DFT results

We ran r²SCAN+rVV10 with HSE06 band edges on Nb on Zr's site in 1T-ZrS2 in P-3m1 and found that its PL FWHM (300 K, hole capture, initial charge 0) is 0.30 eV.
We ran r²SCAN+rVV10 on MnAl2Te4 in I-4 and found that its electron mass m* in the basal (ab) plane is 1.4 mₑ and its me* along c is 1.8 mₑ.
When tetragonal VIr3Ga2 in P4/mmm, #123 is calculated with DFT (r2SCAN), the Ga quadrupolar coupling constant CQ (absolute value) is 9.28 MHz and the highest-frequency Ga NQR line is 4.64 MHz.
We ran r²SCAN + spin-orbit coupling on electrons in Cu2CdSnTeSe3 in Cm (remark: The undoped crystal's own electrons and holes change the coefficient by 10 μV/K or more up to 10¹⁸ per cm³ at 300 K, up to 10¹⁹ at 600 K and up to 10¹⁹ at 900 K, and the second set's often at heavier doping and lower temperature too. Those values hang on the gap, and on giving electrons and holes the same relaxation time. r2SCAN usually makes a gap too narrow. HSE06 gives these bands a gap of 0.53 eV) and found that its maximum S²σ/τ at 600 K for abs(S) ≥ 100 μV/K is 7.4 ×10¹⁰ W/(m K² s) and its maximum S²σ/τ at 900 K for abs(S) ≥ 100 μV/K is 17 ×10¹⁰ W/(m K² s).